DFT results

Crystal & Space group & Functional & Total magnetic moment per atom [Bohr magnetons per atom] \\
\hline
FeSCl7 & P21/c & r2SCAN+U+rVV10 & 0.00 \\